| Crystal | Symmetry | Functional | Result |
|---|---|---|---|
| Y2CoMnO6 | P21/c | GW (G0W0 from r2SCAN) | calculated smallest direct gap 2.30 eV; calculated fundamental gap including spin–orbit effects 1.95 eV; abs(E_VBM↑ − E_VBM↓) 0.63 eV; CBM splitting between the two spin channels 0.20 eV; VBM quasiparticle weight Z 0.63; Z_CBM 0.69 |
| Cs2 Hf1 Mg3 Se6 | P21/c | HSE06 hybrid DFT | calculated smallest direct gap 2.75 eV; calculated fundamental gap including spin–orbit effects 2.54 eV |
| Ag1 B2 F8 Tl1 | R-3 | HSE06 hybrid DFT | calculated smallest direct gap 5.89 eV; calculated fundamental gap including spin–orbit effects 5.65 eV; calculated min. direct gap (incl. SOC) 5.70 eV |
| Ag1 Ba1 F6 Li1 | P312 | r2SCAN meta-GGA | calculated smallest direct gap 1.47 eV |
| Ca1 N10 Si7 | Pc | r2SCAN meta-GGA | calculated smallest direct gap 4.42 eV |
| Li3 Mn1 O6 Pd1 | C2 | HSE06 hybrid DFT | calculated smallest direct gap 0.27 eV |
| C18H24F12N8NiP2 | P-1 | HSE06 hybrid DFT | calculated smallest direct gap 4.28 eV; calculated fundamental gap including spin–orbit effects 4.25 eV |
| Fe3 Ga1 Mg3 Ni2 O11 | R3m | r2SCAN+U | calculated smallest direct gap 1.18 eV |
| Al2 Co1 Cr3 S8 | R3m | HSE06 hybrid DFT | calculated smallest direct gap 1.44 eV |
| O6 Sc3 V1 | R-3 | HSE06 hybrid DFT | calculated smallest direct gap 2.95 eV |
| Ca1 Cu1 Li1 Mo3 Na2 O12 | Ibca | HSE06 hybrid DFT | calculated smallest direct gap 2.39 eV; calculated fundamental gap including spin–orbit effects 2.37 eV |
| As2 Ca1 Cu2 Mg1 | R-3m | HSE06 hybrid DFT | calculated smallest direct gap 0.93 eV |